{"compound": "ordered YPt2Ga0.5Al1.5", "space_group": "P-4m2", "method": "r2SCAN", "hyperbolic window width [eV]": 0.00, "absorptive part ε_2 of the interband dielectric function averaged from 800 to 2500 nm": 44}
{"compound": "Co2AsO4Cl", "space_group": "P2_1/m", "method": "HSE06", "clamped-ion dielectric permittivity ε(∞)": 3.44, "refractive index n": 1.85, "n_max − n_min": 0.062, "reflectivity below the band gap": 0.090, "electronic contribution to the polarizability [Å³ per formula unit]": 12.1}
{"compound": "calcium orthogermanate", "space_group": "Pnma", "method": "r2SCAN", "crystal density [g/cm³]": 3.56, "energy above the lowest-energy combination of other phases [meV per atom]": -34, "cohesive energy of the solid [eV per atom]": 5.58, "expt.": "density 3.53 g/cm³ (γ, olivine type)"}
{"compound": "NiCdLi2F6", "space_group": "R3", "method": "r2SCAN+U", "conduction-band effective mass [m_e]": 0.59}
{"compound": "WHgO3F2", "space_group": "P2_1/m", "method": "r2SCAN", "heat of formation [eV per atom]": -2.05}
{"compound": "arsenopyrite-type FeAsTe", "system": "-3% [010] uniaxial strain, lateral dimensions fixed", "method": "PBEsol", "theoretical electronic band gap [eV]": 0.70}
{"compound": "benitoite-type BaSi4O9", "method": "r2SCAN", "powder SHG coefficient [pm/V]": 0.23, "largest nonlinear optical coefficient d with fundamental and second harmonic polarised in the same direction [pm/V]": 0.34, "Miller's ratio [pm/V]": 0.043}
{"compound": "VPdCuO6", "space_group": "P-42_1m", "method": "r2SCAN", "net spin moment [μB per atom]": 0.00}
{"compound": "HfMn3Ba4O12", "space_group": "R-3m", "method": "r2SCAN + SOC", "magnetocrystalline anisotropy constant [MJ/m³]": -0.18, "E_MAE [meV per magnetic atom]": -0.098}
{"compound": "film of W2C (101) on AlSb (110)", "method": "r2SCAN+rVV10", "remark": "this method failed a lab check: work of separation", "interface separation energy [J/m2]": 2.36}
{"compound": "KNOF2", "space_group": "Pnma", "system": "V_{N}⁰ defect, μ_N at the N-rich limit", "method": "r2SCAN", "formation energy without structural relaxation [eV]": 4.21, "change in net magnetic moment [μB]": 1}
{"compound": "β-gallium(III) oxide", "system": "Ge_{Ga}-C_{O} associate", "method": "HSE06", "net spin moment at charge +1 [μB]": 0, "net spin moment at charge 0 [μB]": 1, "net spin moment at charge -1 [μB]": 0}